Simulation summary

Q: What does r2SCAN+rVV10 give for CrGeTe4 [Imma]?
A: The saturation magnetisation μ_0M_s is 0.16 T and the spin polarization at E_F is 11 %.

Q: What does r2SCAN+rVV10 give for Rb5Au3O2 [Pbam]?
A: The electron effective mass along c is 0.50 m₀, the b-axis electron effective mass is 0.78 m₀ and the electron m* (∥ a) is 0.92 m₀.

Q: What does DFT (r2SCAN) give for Ti₂PbC [P6₃/mmc]?
A: The K_0 is 129 GPa.

Task: estimate the r2SCAN+rVV10 result for P6₃/mmc Lu(0001) grown on Pm3̄m ZrRu(111).
Answer: work per unit area to separate the interface into two free surfaces 4.29 J/m^2, minimum distance across the interface d_min 2.57 Å and Φ(Lu) − Φ(ZrRu) -0.456 eV